Calculated properties

Formula  Space group  Theory  Remark  Result
Fr2LiEuAt6  Fm-3m  r2SCAN+rVV10  -  net moment per formula unit 6.08 μB
Ta3ZnN  Cmcm  DFT (r2SCAN)  -  net magnetic moment 0.00 μB/formula unit
PuK$_2$CsCl$_5$  #71  r2SCAN+rVV10  -  magnetic moment per formula unit 5.99 μB
BaIn2Pb2  I4/mmm  DFT (r2SCAN)  -  net moment 0.00 μB/formula unit
Bi$_6$K$_5$Te$_{12}$  #166  r2SCAN+rVV10  -  net moment per formula unit 0.00 μB
CaRu2B2  Fddd  DFT (r2SCAN)  -  total spin moment 0.00 μB per formula unit
MnAg3  Pm-3m  DFT (r2SCAN)  not the ground state  total magnetic moment 4.58 μB/formula unit
MoNbO$_2$  #4  DFT (r2SCAN)  -  net moment per formula unit 0.00 μB
VRe3Ni2  P-62m  DFT (r2SCAN)  -  magnetic moment 0.00 μB/formula unit
BeCd$_4$Te$_5$  #82  B3LYP  -  net moment per formula unit 0.00 μB
Ge$_4$Te$_3$I$_2$  #164  r2SCAN+rVV10  -  total magnetic moment 0.00 μB per formula unit
Mn$_3$NiN (manganese nickel nitride)  #123  DFT (r2SCAN)  the magnetic order is undecided  total magnetic moment per formula unit 2.5 Bohr magnetons